Calculated properties

monoclinic Pb₂As₃O₆Br (P2₁/m, no. 11) | r²SCAN | elastic constant C11 45.7 GPa | elastic constant C12 15.5 GPa | elastic constant C13 17.8 GPa | elastic constant C22 111 GPa | elastic constant C23 15.5 GPa | elastic constant C33 34.7 GPa
orthorhombic ErNiC₂ (Amm2, no. 38) | HSE06 | near-Fermi-level density of states (DOS, window half-width ≈ 0.4 eV) 0.179 states/eV per atom | electron spin polarization in an energy window around EF 3.30 % | highest spin moment of any atom 3.004 μB
tetragonal Zn₅OSe₄ (I4̄m2, no. 119) | PBEsol (remark: without LO-TO splitting) | highest phonon wavenumber at q = 0 (without LO–TO splitting) 347 cm⁻¹
Ca2AuNi2 (Immm) | TM | near-Fermi-level density of states (DOS, window half-width ≈ 0.2 eV) 0.511 states/eV per atom